Calculated properties

Calculations on RbAlW₂O₈ (#2) with DD-r2SCANH with spin-orbit coupling yield an excess of the least direct gap over the band gap by DD-r2SCANH of 0.05 eV. Calculations on AlNbO₄ (#109) with DD-r2SCANH with spin-orbit coupling yield an excess of the least direct gap over the band gap by DD-r2SCANH of 0.00 eV.